{"compound": "Be3I4Br2", "space_group": "I-42d", "method": "HSE06+D3", "remark": "with a line 97% as strong at 387 cm⁻¹", "frequency of the strongest infrared line in HSE06 [cm⁻¹]": 428}